MACE-MPA-0 (machine-learned potential) run on TaCo₂Ni in P4/mmm (remark: without LO-TO splitting) finished: highest zone-center phonon frequency = 249 cm⁻¹
r²SCAN+U run on SrFe₃O(PO₄)₃ in P2₁/m (remark: without LO-TO splitting) finished: highest zone-center phonon frequency = 1175 cm⁻¹
MACE-MPA-0 (machine-learned potential) run on Au2ZnIn3 in Pn-3m (remark: without LO-TO splitting) finished: highest zone-center phonon frequency = 146 cm⁻¹
PBEsol run on Re₃Pt₁₂Cu in P4/mmm (remark: without LO-TO splitting) finished: highest zone-center phonon frequency = 193 cm⁻¹
PET-OMat-S (machine-learned potential) run on ZnCd₃Zr₄Bi₄ in I4mm (remark: without LO-TO splitting) finished: highest zone-center phonon frequency = 197 cm⁻¹
PET-OMat-S (machine-learned potential) run on NaAlNH in P6₃mc (remark: without LO-TO splitting) finished: highest zone-center phonon frequency = 1646 cm⁻¹
LDA run on V₂Sn in I4/mmm (remark: without LO-TO splitting) finished: highest zone-center phonon frequency = 293 cm⁻¹
PBEsol run on SrAu2GaSn in I-4m2 (remark: without LO-TO splitting) finished: highest zone-center phonon frequency = 159 cm⁻¹